r2SCAN run on Ir5O8 [P-1], no spin finished: energy of formation = -0.70 eV/atom
r²SCAN shifted to the HSE06 gap + SOC run on Cs2Nb3NpO12 [R-3m] finished: calculated onset above band gap = 0.31 eV, onset of direct absorption at 10 per μm = 3.88 eV, direct absorption at 589 nm = 0.00 per μm, efficiency of an ideal solar cell 0.5 μm thick by direct absorption = 9.3 %
r2SCAN run on Cs2PrNpO6 [Fm-3m] finished: electron density of states mass = 46 m_e, effective density of conduction states at 300 K = 7.8e+21 per cm³, distance to the next conduction band = 0.76 eV, hole mass = 2.6 m_e, hole density of states mass = 7.4 m_e, effective density of valence states at 300 K = 5.1e+20 per cm³
r²SCAN+U run on Mn3CrO6 [R-3] finished: highest phonon frequency = 691 cm-1, mean phonon frequency = 374 cm-1, Debye temperature of the mean phonon frequency = 717 K, widest phonon gap = 0 cm-1, zero point energy = 69.5 meV/atom, isochoric specific heat at 298 K = 0.601 J/(g K)
r2SCAN run on Cu2HfP2 [P-3m1] finished: highest phonon energy = 48 meV
r²SCAN+rVV10 with HSE06 band edges run on P63mc PbI2(0001) [4H polytype] on F-43m BP(110) finished: valence offset (film less substrate) = -0.490 eV, conduction offset (film less substrate) = -0.241 eV
r²SCAN+rVV10 shifted to the HSE06 gap run on C15H11N5O [P-1] finished: onset of direct absorption at 1 per μm = 2.91 eV, calculated onset above band gap = 0.07 eV, onset of direct absorption at 10 per μm = 3.08 eV, direct absorption at 589 nm = 0.00 per μm, efficiency of an ideal solar cell 0.5 μm thick by direct absorption = 5.5 %
PBEsol run on HfMgPd [P4/nmm] finished: energy of formation = -0.53 eV/atom
r2SCAN run on Au4MgY [C2/m] finished: elastic constant (C11) = 181 GPa, elastic constant (C12) = 94.1 GPa, elastic constant (C13) = 85.6 GPa, elastic constant (C22) = 121 GPa, elastic constant (C23) = 82.2 GPa, elastic constant (C33) = 125 GPa
r2SCAN run on Ca7Mg3 [C2/m] finished: volume = 36.1 Å³/atom
r²SCAN shifted to the HSE06 gap run on Hf2Ni2InSb [I-42d] finished: calculated onset above band gap = 0.30 eV, onset of direct absorption at 10 per μm = 1.32 eV, direct absorption at 589 nm = 45 per μm, efficiency of an ideal solar cell 0.5 μm thick by direct absorption = 10.2 %
r2SCAN run on F7K3Zn2 [I4/mmm], (101) face, outermost layer a half-occupied layer of F, subsurface ZnF, F and K finished: outer atoms move out from slab middle (F) = 0.04 Å